| crystal | symmetry | case | theory | result |
|---|---|---|---|---|
| MgNiO3 | Pnma, no. 62 | (100) facet, 10.2 Å film | r2SCAN+rVV10 | surface ionization energy 6.58 eV |
| Br5NpPu | P2_1/m, no. 11 | - | r2SCAN+rVV10 | effective density of valence states at 300 K 2e+20 per cm³; distance to the next valence band of its spin 0.00 eV |